Computed values

Mn2FeWO6 (manganese iron tungsten oxide) (No. 1) by Boltzmann equation in r2SCAN+U (remark: without scattering by spins) → lattice thermal conductivity anisotropy κ_max/κ_min at 300 K (r2SCAN+U, BTE) 1.23, lattice thermal conductivity along the least conductive direction at 300 K (BTE, r2SCAN+U) 2.93 W/(m K), isotropically averaged lattice contribution to the thermal conductivity at 300 K (DFT+U, r2SCAN functional) 3.20 W/(m K)